DFT-r2SCAN predicts that the (010) surface of Sc5SbSe5 in C2/m (ending in Sc5SbSe5 over Sc5SbSe5) has a direction-averaged surface stress (tensile positive) of 1.2 N/m.
DFT-r2SCAN predicts that CaAg2Zn3 in P6/mmm has an average atomic basin volume of calcium from Bader analysis of 14.4 Å^3, an average atomic basin volume of silver from Bader analysis of 21.1 Å^3 and an average atomic basin volume of zinc from Bader analysis of 18.0 Å^3.